orthorhombic Cl1 O4 P2 Yb1 (space group Pmmm) by r2SCAN (remark: the magnetic order is undecided) → net moment 0.83 μB per formula unit
hexagonal Laves phase TiFe2 by PBEsol → total magnetic moment 1.12 μB per formula unit